* CaIn4 (#74): DFT (r2SCAN) states at the Fermi level per eV per atom of its element (Ca 3d) 0.37, states at the Fermi level per eV per atom of its element (In 5s) 0.093, states at the Fermi level per eV per atom of its element (In 5p) 0.34
* Sc6SnBi2Te3 (#12): r²SCAN+rVV10 states at the Fermi level per eV per atom of its element (Te 5p) 0.055
* LaNiSi (#109): DFT (r2SCAN) states at the Fermi level per eV per atom of its element (La 5d) 0.75, states at the Fermi level per eV per atom of its element (La 4f) 0.088, states at the Fermi level per eV per atom of its element (Ni 3d) 0.68, states at the Fermi level per eV per atom of its element (Si 3p) 0.74
* PdAu3Al (#12): DFT (r2SCAN) states at the Fermi level per eV per atom of its element (Pd 4d) 0.26, states at the Fermi level per eV per atom of its element (Au 5d) 0.083, states at the Fermi level per eV per atom of its element (Al 3p) 0.31
* La12Fe6In (#204): DFT (r2SCAN) states at the Fermi level per eV per atom of its element (La 5d) 0.87, states at the Fermi level per eV per atom of its element (La 4f) 0.094, states at the Fermi level per eV per atom of its element (Fe 3d) 0.66, states at the Fermi level per eV per atom of its element (In 5s) 0.039, states at the Fermi level per eV per atom of its element (In 5p) 0.38
* SrCa2Ga2Si2 (Immm): DFT (r2SCAN) states at the Fermi level per eV per atom of its element (Sr 4d) 0.37, states at the Fermi level per eV per atom of its element (Ca 3d) 0.23, states at the Fermi level per eV per atom of its element (Ga 4s) 0.029, states at the Fermi level per eV per atom of its element (Ga 4p) 0.18, states at the Fermi level per eV per atom of its element (Si 3p) 0.15
* Pd6CuAl (#123): DFT (r2SCAN) states at the Fermi level per eV per atom of its element (Pd 4d) 1.00, states at the Fermi level per eV per atom of its element (Cu 3d) 0.24, states at the Fermi level per eV per atom of its element (Al 3p) 0.18
* Sc2Ru3Sn (P-3m1): DFT (r2SCAN) states at the Fermi level per eV per atom of its element (Sc 3d) 0.27, states at the Fermi level per eV per atom of its element (Ru 4d) 0.84, states at the Fermi level per eV per atom of its element (Sn 5s) 0.044, states at the Fermi level per eV per atom of its element (Sn 5p) 0.36
* La2Cu2Si (#12): DFT (r2SCAN) states at the Fermi level per eV per atom of its element (La 5d) 1.02, states at the Fermi level per eV per atom of its element (La 4f) 0.095, states at the Fermi level per eV per atom of its element (Cu 3d) 0.086, states at the Fermi level per eV per atom of its element (Si 3p) 0.43
* Sc3Bi2Te (Fddd): r²SCAN+rVV10 states at the Fermi level per eV per atom of its element (Sc 3d) 0.68, states at the Fermi level per eV per atom of its element (Bi 6s) 0.003, states at the Fermi level per eV per atom of its element (Bi 6p) 0.072, states at the Fermi level per eV per atom of its element (Te 5s) 0.003, states at the Fermi level per eV per atom of its element (Te 5p) 0.051
* MgZnAl (#189): DFT (r2SCAN) states at the Fermi level per eV per atom of its element (Zn 3d) 0.008, states at the Fermi level per eV per atom of its element (Al 3p) 0.44
* UPdGa5 (#123): DFT (r2SCAN) states at the Fermi level per eV per atom of its element (U 6d) 0.36, states at the Fermi level per eV per atom of its element (U 5f) 1.23, states at the Fermi level per eV per atom of its element (Pd 4d) 0.18, states at the Fermi level per eV per atom of its element (Ga 4s) 0.034, states at the Fermi level per eV per atom of its element (Ga 4p) 0.19